BaLaAuTeSe$_{2}$ [Cmcm]; r²SCAN+rVV10; convex hull distance ΔE$_{hull}$: 62 meV/atom; atomization energy per atom: 4.72 eV/atom; mass density: 6.81 g/cm³; formation energy with SOC: -1.690 eV/atom
Tl$_{2}$CuCdBr$_{5}$ [Cmc2$_{1}$]; r²SCAN+rVV10; convex hull distance ΔE$_{hull}$: 20 meV/atom; atomization energy per atom: 2.80 eV/atom; mass density: 6.28 g/cm³; formation energy with SOC: -0.808 eV/atom